crystal & symmetry & functional & remark & result \\
\hline
W3MnB4 & Amm2 & r2SCAN meta-GGA & - & magnetic moment per formula unit 2.37 μB \\
TiHfSc14 & No. 38 & r2SCAN meta-GGA & - & magnetic moment 7.30 μB/formula unit \\
RuBiO3 & No. 221 & r2SCAN meta-GGA & another spin order may be lower & magnetic moment per formula unit 1.2 μB \\
Al2Fe3V & No. 65 & r2SCAN meta-GGA & the magnetic order is undecided & magnetic moment 0.00 μB per formula unit \\
Pt6Rb7Sb4 & No. 166 & r2SCAN meta-GGA & - & magnetic moment 0.00 μB/formula unit \\
FeZnBiO5 & No. 14 & r2SCAN+U & - & net moment per formula unit 0.00 μB \\
Bi3SrO4Br3 & No. 107 & rev-vdW-DF2 & - & total spin moment 0.00 μB per formula unit \\
XeF8Te & No. 148 & r2SCAN+rVV10 & - & net magnetisation per formula unit 0.00 μB \\
Y2Ge3 & No. 69 & r2SCAN meta-GGA & - & magnetic moment 0.00 μB/formula unit \\
Co2FeAs2O9 & No. 108 & r2SCAN meta-GGA & another spin order may be lower & total magnetic moment 2.00 μB/formula unit \\
V2Se2BrCl & No. 6 & SOGGA11-X & another spin order may be lower & net magnetisation 4.00 μB per formula unit \\
RhTc2V & No. 63 & r2SCAN meta-GGA & - & magnetic moment 0.00 μB per formula unit \\
Sn3ZnPt4Ce2 & No. 115 & SOGGA11 & another spin order may be lower & total magnetic moment per formula unit 1.45 μB \\
SnGaDy2 & No. 11 & r2SCAN+rVV10 & 4f moments left out & net magnetisation per formula unit 0.00 μB \\
NiIrMnV & No. 47 & DFT (PBEsol) & doubtful & magnetic moment 1.32 μB/formula unit \\
Pt8Co2MnFe & No. 162 & HSE06 hybrid DFT & another spin order may be lower & net moment 14.69 μB/formula unit \\